DFT results

## full-Heusler Co₂FeSn
r2SCAN meta-GGA results
unit cell volume: 211.8 Å³
number of atoms in the cell: 16
volume per atom: 13.24 Å³

## V₄Ni₄GeSi₃ (Pm)
DFT (PBEsol) results
unit cell volume: 144.8 Å³
number of formula units Z: 1

## Pb3SrTa2O9 (P-3m1)
r2SCAN meta-GGA results
unit cell volume: 236.3 Å³
number of formula units Z: 1

## MgF2 (Pa-3)
PET-OMat-S (machine-learned potential) results
unit cell volume: 125.8 Å³
number of atoms in the cell: 12

## LaOs₄Sb₁₂ (Im3̄)
r2SCAN meta-GGA results
unit cell volume: 821.9 Å³
number of formula units Z: 2

## V₄Ni₁₂Cu₃Zn (P2₁/m)
r2SCAN meta-GGA results
unit cell volume (40 atoms): 442.0 Å³

## Ta₅Nb₂ (R3̄m)
r2SCAN meta-GGA results
unit cell volume (hexagonal axes): 378.6 Å³
number of formula units Z: 3
volume per atom: 18.03 Å³

## copper antimony diselenide (CuSbSe₂) (P3m1)
AM05 results
unit cell volume: 103.2 Å³
number of formula units Z: 1

## BaBiAsO₆ (P312)
DFT-LDA results
unit cell volume: 134.3 Å³
number of atoms in the cell: 9

## IrSiTe (P2₁/c)
DFT (PBEsol) results
unit cell volume (12 atoms): 230.5 Å³

## Zn₅In₂S₈ (I4̄m2)
r2SCAN meta-GGA results
unit cell volume (Z = 2): 648.6 Å³

## Mg₂V₂(PO₄)₂(OH)F (P1̄)
r2SCAN+U results
unit cell volume: 404.3 Å³
number of formula units Z: 2
volume per atom: 11.89 Å³

## InGaAl₂N₄ (Pm)
DFT (PBEsol) results
unit cell volume: 94.70 Å³
number of formula units Z: 1
volume per atom: 11.84 Å³

## Sr₅Ni₂Fe₂O₁₁ (I4/mmm)
r2SCAN+U results
unit cell volume: 526.8 Å³
number of atoms in the cell: 40

## SrSnN2 (I-42d)
PET-OMat-S+D3(BJ) (machine-learned potential) results
unit cell volume (16 atoms): 271.5 Å³

## Ni₇Al₂Si₂ (P6̄m2)
DFT (PBEsol) results
unit cell volume (Z = 1): 126.6 Å³

## In2Al3N2As3 (R3m)
r2SCAN meta-GGA results
unit cell volume (hexagonal axes): 586.2 Å³
number of atoms in the cell: 30

## La4Pb3 (R-3)
optB88-vdW results
unit cell volume (hexagonal axes): 1483 Å³
number of formula units Z: 6

## Pt2MgGa (P4/mmm)
PET-OMat-S (machine-learned potential) results
unit cell volume (Z = 1): 62.37 Å³
volume per atom: 15.59 Å³

## NbMoN (P4/nmm)
optB88-vdW results
unit cell volume: 75.79 Å³
number of formula units Z: 2

## Nb3Sb4Te3 (Im-3m)
r2SCAN+rVV10 results
unit cell volume: 957.2 Å³
number of atoms in the cell: 40

## SrMoF₆ (P312)
PBEsol+U results
unit cell volume: 135.4 Å³
number of formula units Z: 1
volume per atom: 16.92 Å³

## PbFeO(BO₃) (Pnma)
RPBE results
unit cell volume: 393.7 Å³
number of atoms in the cell: 28

## GdInS₂ (R3̄m)
MS-B86bl results
unit cell volume (hexagonal axes): 321.2 Å³
number of formula units Z: 3
volume per atom: 26.77 Å³